Computed values

Crystal, Space group, System, Method, Remark, Result
coloradoite (HgTe), -, "As dopant on a Te site, 12.5% As substitution", DFT-HSE06, -, calculated HOMO-LUMO energy gap ΔE_HL 0.000 eV
ordered Mg0.4Cd0.4Zn0.2Te, I-4m2, "In dopant on a Cd site, 25% In substitution", SOGGA11-X, -, calculated HOMO-LUMO energy gap ΔE_HL 0.000 eV
As4 In7 P1 Sb2, R3m, "neutral As vacancy (site 3 of 4), 42 atoms per supercell", OFR2, -, calculated HOMO-LUMO energy gap ΔE_HL 0.000 eV
BiN9, P-1, "C substituting for N (site 1 of 9), 1 in 36", DD-RSH-CAM, -, calculated HOMO-LUMO energy gap ΔE_HL 2.694 eV; net spin magnetisation per cell 1 Bohr magnetons; maximum local spin moment 0.286 Bohr magnetons
chalcopyrite ZnGeAs2, -, "Ta dopant on a Ge site, site fraction 1/8", DFT-HSE06, -, calculated HOMO-LUMO energy gap ΔE_HL 0.631 eV; net spin magnetisation per cell 1 Bohr magnetons; maximum local spin moment 0.606 Bohr magnetons
TaAs2, C2/m, "Bi substituting for As (8-fold site), 1 in 32", optB88-vdW, -, calculated HOMO-LUMO energy gap ΔE_HL 0.000 eV
In1 Ru2 Ta1, P4/mmm, "Pb dopant on an In site, site fraction 1/8", r2SCAN+rVV10, -, calculated HOMO-LUMO energy gap ΔE_HL 0.000 eV
NaCl-type SnSe, -, "Re dopant on a Sn site, site fraction 1/16", vdW-DF2, "doubtful: the moment doesn't fit the electron count, so bands are partly filled on this k-mesh", calculated HOMO-LUMO energy gap ΔE_HL 0.000 eV
Na10 Sn12 Sr1, I-43m, "neutral antisite Na on the Sn sublattice, 46 atoms per supercell", DFT-PBEsol, -, calculated HOMO-LUMO energy gap ΔE_HL 0.000 eV
Mn2CoAl, F-43m, "Zn substituting for Al, 12.5% Zn", DFT-HSE06, "doubtful: the moment doesn't fit the electron count, so bands are partly filled on this k-mesh", calculated HOMO-LUMO energy gap ΔE_HL 0.000 eV; net spin magnetisation per cell 63.75 Bohr magnetons; maximum local spin moment 3.739 Bohr magnetons
sanmartinite (ZnWO4), -, "Ge dopant on a W site, site fraction 1/4", DFT-HSE06, -, calculated HOMO-LUMO energy gap ΔE_HL 2.151 eV; net spin magnetisation per cell 2 Bohr magnetons; maximum local spin moment 0.735 Bohr magnetons
epsilon-FeSi, -, "Sn dopant on a Fe site, site fraction 1/16", DFT-PBEsol, -, calculated HOMO-LUMO energy gap ΔE_HL 0.000 eV
Cu2CdSnTe4, I-42m, -, DFT-HSE06, -, calculated HOMO-LUMO energy gap ΔE_HL 0.684 eV
Ag1 Sb1 Sn1, F-43m, -, r2SCAN+D3(BJ), -, calculated HOMO-LUMO energy gap ΔE_HL 0.000 eV
Ba1 Si2, P4332, -, optB88-vdW, -, calculated HOMO-LUMO energy gap ΔE_HL 0.021 eV
Cu2 Ge1 O4, C2/c, -, HLE17, -, calculated HOMO-LUMO energy gap ΔE_HL 0.601 eV